Calculated properties

We ran PET-MAD-S 1.6 (machine-learned potential) on YFrTe2 in P63/mmc (remark: without LO-TO splitting) and found that its maximum zone-center phonon frequency (no LO-TO splitting) is 171 1/cm.

We ran r²SCAN on CuAu-type IrNb (-1.6% biaxial strain in the (110) plane) (remark: without LO-TO splitting) and found that its maximum zone-center phonon frequency (no LO-TO splitting) is 212 1/cm.

When Pd5TiP in P4/mmm is calculated with HISS (remark: without LO-TO splitting), the maximum zone-center phonon frequency (no LO-TO splitting) is 332 1/cm.

We ran r²SCAN on BaI2O6 in C2/c (remark: without LO-TO splitting) and found that its maximum zone-center phonon frequency (no LO-TO splitting) is 805 1/cm.

When Na2CdSnS4 in I-4 is calculated with r2SCAN+rVV10 (remark: without LO-TO splitting), the maximum zone-center phonon frequency (no LO-TO splitting) is 356 1/cm.

When In4AlAs5 in Cm is calculated with PET-OMat-S (machine-learned potential) (remark: without LO-TO splitting), the maximum zone-center phonon frequency (no LO-TO splitting) is 321 1/cm.

When Al3RhRu3Ti in P4mm is calculated with SevenNet-0 (machine-learned potential) (remark: without LO-TO splitting), the maximum zone-center phonon frequency (no LO-TO splitting) is 355 1/cm.

We ran PBEsol on AlAg7 in Fm-3m (remark: without LO-TO splitting) and found that its maximum zone-center phonon frequency (no LO-TO splitting) is 198 1/cm.

When Cs2HgPdCl6 in I4/mmm is calculated with r2SCAN+rVV10 (remark: without LO-TO splitting), the maximum zone-center phonon frequency (no LO-TO splitting) is 337 1/cm.

We ran PET-MAD-S 1.6 (machine-learned potential) on AgLaSb in P-6m2 (remark: without LO-TO splitting) and found that its maximum zone-center phonon frequency (no LO-TO splitting) is 174 1/cm.

When SnLiP in P3m1 is calculated with vdW-DF-C09 (remark: without LO-TO splitting), the maximum zone-center phonon frequency (no LO-TO splitting) is 299 1/cm.

We ran LDA+SOC on AgAt in F-43m (remark: without LO-TO splitting) and found that its maximum zone-center phonon frequency (no LO-TO splitting) is 106 1/cm.